Calculated properties

Compound  Symmetry  Case  Method  Remark  Result
α-NaFeO2-type SrHfN2  R-3m  interstitial N  r²SCAN with HSE06 band edges  further charges may be stable  unpaired electrons (charge +3) 0.00; unpaired electrons (charge +2) 1; unpaired electrons (charge +1) 2; unpaired electrons (charge -1) 0.00
Sr$_2$Zr$_7$O$_{16}$  #148  substitutional Cl impurity at the O site (ClO), 18f lattice site located at 0.01, 0.28, 0.96  r²SCAN with HSE06 band edges  -  unpaired electrons (charge +1) 0.00; unpaired electrons (charge 0) 1; unpaired electrons (charge -1) 0.00
rhombohedral BiI$_3$  -  substitutional Te impurity at the I site (TeI)  r²SCAN+rVV10 with HSE06 band edges  -  unpaired electrons (charge +3) 0.00; unpaired electrons (charge +1) 0.00; unpaired electrons (charge 0) 1; unpaired electrons (charge -1) 0.00
Ba$_4$Zr$_3$O$_{10}$  #139  substitutional Al impurity at the Zr site (AlZr), Wyckoff 4e, x = 0, y = 0, z = 0.14  r²SCAN with HSE06 band edges  further charges may be stable  unpaired electrons (charge 0) 1; unpaired electrons (charge -1) 0.00
O1-NiO$_2$  -  substitutional F impurity at the O site (FO)  r²SCAN+rVV10 with HSE06 band edges  -  unpaired electrons (charge +1) 0.00; unpaired electrons (charge 0) 1; unpaired electrons (charge -1) 2
Sr$_2$O(CN$_2$)  #166  vacant Sr site (VSr)  r²SCAN with HSE06 band edges  -  unpaired electrons (charge -1) 1; unpaired electrons (charge -2) 0.00
RhSnS  #14  substitutional N impurity at the S site (NS)  r²SCAN with HSE06 band edges  -  unpaired electrons (charge +1) 0.00; unpaired electrons (charge 0) 1; unpaired electrons (charge -1) 0.00
LiSr$_2$(CN$_2$)Br$_3$  #227  vacant Br site (VBr)  r²SCAN with HSE06 band edges  -  unpaired electrons (charge +1) 0.00; unpaired electrons (charge 0) 1; unpaired electrons (charge -1) 0.00
AgCuGa$_2$Te$_2$Se$_2$  #5  vacant Ga site (VGa), on the 2b lattice site at 0, 0.27, 0.5  r²SCAN+rVV10 with HSE06 band edges  further charges may be stable  unpaired electrons (charge -2) 1; unpaired electrons (charge -3) 0.00
beta-Cs$_2$SO$_4$  -  substitutional Na impurity at the Cs site (NaCs), Wyckoff position 4c at (0.01, 0.25, 0.2)  r²SCAN with HSE06 band edges  -  unpaired electrons (charge +1) 1; unpaired electrons (charge 0) 0.00; unpaired electrons (charge -1) 1
Tm$_3$B$_5$O$_{12}$  #53  substitutional Be impurity at the B site (BeB), on the 8i (0.2, 0.47, 0.15) site  r²SCAN with HSE06 band edges  further charges may be stable  unpaired electrons (charge 0) 1; unpaired electrons (charge -1) 0.00
stannite Cu2HgSiTe4  I-42m  Si vacancy  r²SCAN+rVV10 with HSE06 band edges  -  unpaired electrons (charge -2) 2; unpaired electrons (charge -3) 1
Cd$_2$ZnSe$_3$  #44  vacant Cd site (VCd)  r²SCAN+rVV10 with HSE06 band edges  -  unpaired electrons (charge +2) 0.00; unpaired electrons (charge -1) 1; unpaired electrons (charge -2) 0.00
LaCuTeS  #14  Cu on the La site (CuLa)  r²SCAN with HSE06 band edges  further charges may be stable  unpaired electrons (charge -1) 1; unpaired electrons (charge -2) 0.00
RbZn$_2$(HPO$_4$)(PO$_4$)  #2  substitutional vanadium impurity at the Zn site, on the 2i (0.31, 0.39, 0.89) site  r²SCAN with HSE06 band edges  -  unpaired electrons (charge +3) 0.00; unpaired electrons (charge +2) 1; unpaired electrons (charge +1) 2; unpaired electrons (charge 0) 3
wurtzite ZnTe  #186  vacant Zn site (VZn)  r²SCAN+rVV10 with HSE06 band edges  -  unpaired electrons (charge -1) 1; unpaired electrons (charge -2) 0.00
ordered CdTe$_{0.875}$Se$_{0.125}$  #216  Te on the Cd site (TeCd), Wyckoff 16e, x = 0.62, y = 0.62, z = 0.62  r²SCAN+rVV10 with HSE06 band edges  further charges may be stable  unpaired electrons (charge +2) 0.00; unpaired electrons (charge +1) 1; unpaired electrons (charge 0) 0.00
KScO$_2$  #166  vacant K site (VK)  r²SCAN with HSE06 band edges  further charges may be stable  unpaired electrons (charge 0) 1; unpaired electrons (charge -1) 0.00
K-phase YSiO$_2$N  #15  vacant O site (VO), 8f lattice site located at 0.14, 0.15, 0.2  r²SCAN with HSE06 band edges  further charges may be stable; By its imaginary polar vibration the perfect crystal would distort at 0 K, and these numbers are for the undistorted form  unpaired electrons (charge +2) 0.00; unpaired electrons (charge +1) 1; unpaired electrons (charge 0) 0.00
SrSn(PO4)2  C2/c  interstitial O  r²SCAN with HSE06 band edges  -  unpaired electrons (charge +2) 0.00; unpaired electrons (charge +1) 1; unpaired electrons (charge 0) 0.00; unpaired electrons (charge -1) 1; unpaired electrons (charge -2) 0.00
Mg$_2$GaSbN$_4$  #31  Mg on the Ga site (MgGa)  r²SCAN with HSE06 band edges  further charges may be stable  unpaired electrons (charge 0) 1; unpaired electrons (charge -1) 0.00
La$_2$Zr$_2$O$_7$  #227  vacant O site (VO), 48f lattice site located at 0.42, 0.12, 0.12  r²SCAN with HSE06 band edges  further charges may be stable  unpaired electrons (charge +2) 0.00; unpaired electrons (charge +1) 1; unpaired electrons (charge 0) 0.00; unpaired electrons (charge -1) 1
GeP$_2$  #55  substitutional Si impurity at the P site (SiP), Wyck. 4h, x/a = 0.11, y/b = 0.61, z/c = 0.5  r²SCAN+rVV10 with HSE06 band edges  -  unpaired electrons (charge 0) 1; unpaired electrons (charge -1) 0.00
GeIrSe  #4  substitutional Cl impurity at the Se site (ClSe), Wyckoff site 2a, x = 0.34, y = 0.26, z = 0.94  r²SCAN with HSE06 band edges  -  unpaired electrons (charge +1) 0.00; unpaired electrons (charge 0) 1; unpaired electrons (charge -1) 0.00